Calculated properties

Sc2ZrB6 [P6/mmm]; r²SCAN; field gradient Vzz (Sc): 1.26 ×10²¹ V/m²; field gradient's asymmetry (Sc): 0.00; quadrupole coupling size (Sc): 6.68 MHz; highest NQR line (Sc): 1.43 MHz; field gradient Vzz (Zr): 3.64 ×10²¹ V/m²; field gradient's asymmetry (Zr): 0.00
CaYCuAs$_{2}$ [P6$_{3}$mc, No. 186]; r²SCAN; field gradient Vzz (Ca): -0.12 ×10²¹ V/m²; field gradient's asymmetry (Ca): 0.00; quadrupole coupling size (Ca): 0.121 MHz; highest NQR line (Ca): 0.026 MHz; field gradient Vzz (Y): 0.56 ×10²¹ V/m²; field gradient's asymmetry (Y): 0.00
HgGaAlTe$_{4}$ [I-4, No. 82]; r2SCAN+rVV10; field gradient Vzz (Ga): 1.14 ×10²¹ V/m²; field gradient's asymmetry (Ga): 0.00; quadrupole coupling size (Ga): 4.70 MHz; highest NQR line (Ga): 2.35 MHz; field gradient Vzz (Al): -0.41 ×10²¹ V/m²; field gradient's asymmetry (Al): 0.00
ScZr$_{2}$Fe$_{3}$ [P4/mmm, No. 123]; r²SCAN; field gradient Vzz (Sc): 0.00 ×10²¹ V/m²; field gradient Vzz (Zr): 2.46 ×10²¹ V/m²; field gradient's asymmetry (Zr): 0.00; quadrupole coupling size (Zr): 10.5 MHz; highest NQR line (Zr): 3.14 MHz